According to r2SCAN+rVV10, Cl6 Lu1 Sc1 Y2 in #8 has a frequency of the softest optical mode at the Brillouin-zone center of 81 cm^-1 and a highest phonon frequency at Γ with the non-analytical term correction of 288 cm^-1.
According to r2SCAN+rVV10, Al1 Bi3 Cl4 Te1 in #166 has a calculated density of 5.11 g cm⁻³, a decomposition energy (negative if stable) of 16 meV/atom and a cohesion energy of 3.17 eV per atom.